First-principles data

r2SCAN+rVV10 with HSE06 band edges gives orthorhombic W2C(010)/rosiaite-type PbSb2O6(10-11) (remark: this method failed a lab check: a barrier's change between two metals on one substrate) a φ_Bn of 0.465 eV and a φ_Bp of 2.75 eV.
r2SCAN+rVV10 with HSE06 band edges predicts that Cu(001)/β-YF3-type YF3(010) has a φ_Bn of 3.64 eV.